r2SCAN gives GaAlN2(10-10) surface (P3m1, No. 156) a surface semi-local DFT electron affinity (EA) of 2.64 eV and a surface ionisation energy I at the semilocal level of 6.06 eV.
r²SCAN+rVV10 predicts that the (0001) surface of Mg2Al2S5 (P-3m1) has a surface semi-local DFT electron affinity (EA) of 3.12 eV and a surface ionisation energy I at the semilocal level of 5.57 eV.
r²SCAN+rVV10 predicts that Zn5Se4S(01-120) surface (R3m, No. 160) has a surface semi-local DFT electron affinity (EA) of 4.04 eV and a surface ionisation energy I at the semilocal level of 5.94 eV.
r²SCAN+rVV10 gives the (021) surface of Zn2Ta2O7 (C2/m) (remark: about 1.5 eV less on a face of like energy; the crystal distorts in a learned potential) a surface semi-local DFT electron affinity (EA) of 4.58 eV and a surface ionisation energy I at the semilocal level of 8.48 eV.